DFT results

## ZrNiCuAl (space group P-6m2)
EAM (force field) results
unit-cell volume: 124.0 Å³
number of formula units Z: 2
volume per atom: 15.50 Å³